Computed values

Compound & Functional & Remark & Result \\
\hline
orthorhombic YAlO3(110)/antifluorite Be2C(111) interface & r2SCAN+rVV10 & - & interface separation energy 1.29 J m-2; shortest nearest-neighbour distance across the interface 1.65 Å; interface dipole -1.04 eV \\
tetragonal CoGa3(001)/cubic CdS(110) interface & r2SCAN+rVV10 & this method failed a lab check: work of separation & interface separation energy 1.21 J m-2 \\
R-3m NaHF2(01-12) on P3221 SiO2(01-11) & r2SCAN+rVV10 & - & interface separation energy 0.973 J m-2; shortest nearest-neighbour distance across the interface 1.04 Å; interface dipole -0.0684 eV \\
cubic TiN(100)/tetragonal FeGa3(101) interface, lattice match 2 & r2SCAN+rVV10 & this method failed a lab check: work of separation & interface separation energy 1.74 J m-2 \\
tetragonal HgCdTe2(100) [zincblende (110)]/cubic ZnS(110) interface & r2SCAN+rVV10 & - & interface separation energy 0.274 J m-2; shortest nearest-neighbour distance across the interface 2.65 Å; interface dipole -0.413 eV \\
cubic ZrB12(100)/rhombohedral SbI3(0001) interface & r2SCAN+rVV10 & this method failed a lab check: work of separation & interface separation energy 0.565 J m-2 \\
cubic Si(110)/tetragonal ZnSnP2(110) interface & r2SCAN+rVV10 & - & interface separation energy 2.51 J m-2; shortest nearest-neighbour distance across the interface 2.28 Å; interface dipole 0.176 eV \\
hexagonal BeO(10-10)/TiO2(110) [P42/mnm] interface, lattice match 3 & r2SCAN+rVV10 & - & interface separation energy 0.442 J m-2; shortest nearest-neighbour distance across the interface 1.65 Å; interface dipole 0.170 eV \\
Pmmn Cu3Sn(001) on P312 SrGeTeO6(11-20) & r2SCAN+rVV10 & this method failed a lab check: work of separation & interface separation energy 1.40 J m-2 \\
B2 ErMg(110)/cubic LaAlO3(110) interface & r2SCAN+rVV10 & this method failed a lab check: work of separation & interface separation energy 2.64 J m-2 \\
Ag(001) on a HfSi(210) substrate & r2SCAN+rVV10 & - & work of interfacial separation per unit area 2.13 J m-2; work of adhesion (capped at twice the metal surface energy) 2.13 J m-2; θc 50 degrees; interface spacing 1.88 Å \\
fcc Pt(100)/zircon-type ZrSiO4(110) interface & r2SCAN+rVV10 & this method failed a lab check: work of separation & interface separation energy 1.04 J m-2 \\
Al3Sc(111) on a MgWO4(010) substrate & r2SCAN+rVV10 & this method failed its lab check & work of interfacial separation per unit area 0.73 J m-2; work of adhesion (capped at twice the metal surface energy) 0.73 J m-2; θc 121 degrees \\
cubic LaN(100)/hexagonal MoS2(0001) interface & r2SCAN+rVV10 & - & interface separation energy 0.684 J m-2; shortest nearest-neighbour distance across the interface 3.22 Å; interface dipole -1.58 eV \\
ferroelectric orthorhombic HfO2(110)/tetragonal CuGaS2(110) interface & r2SCAN+rVV10 & - & interface separation energy 1.43 J m-2; shortest nearest-neighbour distance across the interface 1.87 Å; interface dipole -1.35 eV \\
tetragonal InGaAs2(112) [zincblende (110)]/cubic MgAl2O4(110) interface & r2SCAN+rVV10 & - & interface separation energy 1.12 J m-2; shortest nearest-neighbour distance across the interface 1.94 Å; interface dipole 1.00 eV \\
Ni(111) on a B-terminated W2B(001) substrate & r2SCAN+rVV10 & this method failed its lab check & work of interfacial separation per unit area 4.59 J m-2; work of adhesion (capped at twice the metal surface energy) 4.59 J m-2; θc 31 degrees \\
rock-salt MgO(100)/tetragonal AlInAs2(100) [zincblende (110)] interface, lattice match 2 & r2SCAN+rVV10 & - & interface separation energy 0.469 J m-2; shortest nearest-neighbour distance across the interface 1.81 Å; interface dipole -1.69 eV \\
P213 CoSi(111) on P-31m Ta2N(0001) & r2SCAN+rVV10 & - & interface separation energy 5.21 J m-2; shortest nearest-neighbour distance across the interface 2.53 Å; contact potential Vc 0.229 eV \\
cubic Ir(111)/TiSi2(001) [Fddd] interface & r2SCAN+rVV10 & - & interface separation energy 5.70 J m-2; shortest nearest-neighbour distance across the interface 2.43 Å; contact potential Vc 1.97 eV \\
Co(0001) on a LaScO3(100) substrate & r2SCAN+rVV10 & this method failed a lab check: a work of adhesion's change between two substrates & work of interfacial separation per unit area 1.47 J m-2; work of adhesion (capped at twice the metal surface energy) 1.47 J m-2; θc 115 degrees \\
Pmc21 AlGaN2(100) [wurtzite (11-20)] on Cmcm MgTi2O5(110) & r2SCAN+rVV10 & - & interface separation energy 2.20 J m-2; shortest nearest-neighbour distance across the interface 1.81 Å; interface dipole 0.77 eV \\
cubic ZnS(110)/tetragonal CuAlS2(110) interface & r2SCAN+rVV10 & - & interface separation work (W_sep) 1.42 J m-2; smallest atom-to-atom distance between the two slabs 2.26 Å; interface dipole -0.29 eV \\
delafossite PtCoO2(0001)/rhombohedral CaUO4(01-12) interface & r2SCAN+rVV10 & this method failed a lab check: work of separation & interface separation energy 2.39 J m-2 \\
tetragonal AlInAs2(100) [zincblende (110)]/hexagonal CuI(11-20) interface & r2SCAN+rVV10 & - & interface separation energy 0.53 J m-2; shortest nearest-neighbour distance across the interface 2.31 Å; interface dipole 0.44 eV \\
monoclinic La2Si2O7(001)/cubic Rb2Te(111) interface & r2SCAN+rVV10 & - & interface separation energy 0.854 J m-2; shortest nearest-neighbour distance across the interface 2.68 Å; interface dipole 1.17 eV \\
tetragonal WO3(001)/fluorite-type HgF2(100) interface & r2SCAN+rVV10 & - & interface separation energy 1.66 J m-2; shortest nearest-neighbour distance across the interface 1.93 Å; interface dipole -0.715 eV \\
R-3m RbLuS2(10-14) on P3121 Te(10-10) & r2SCAN+rVV10 & - & interface separation energy 0.349 J m-2; shortest nearest-neighbour distance across the interface 2.84 Å; interface dipole -0.654 eV \\
cubic PbTe(100)/tetragonal TeO2(101) interface & r2SCAN+rVV10 & - & interface separation energy 0.494 J m-2; shortest nearest-neighbour distance across the interface 2.50 Å; interface dipole 0.0266 eV \\
triclinic Te3SeO8(001)/rhombohedral YOF(0001) interface & r2SCAN+rVV10 & - & interface separation energy 0.31 J m-2; shortest nearest-neighbour distance across the interface 2.73 Å; interface dipole -0.24 eV \\
Fm-3m ThGe(100) on P-3m1 CaMg2Bi2(0001) & r2SCAN+rVV10 & this method failed a lab check: work of separation & interface separation energy 1.22 J m-2 \\
R3m GeTe(11-20) on Fmmm Cs2P3(100) & r2SCAN+rVV10 & - & interface separation energy 0.324 J m-2; shortest nearest-neighbour distance across the interface 2.52 Å; interface dipole 1.92 eV \\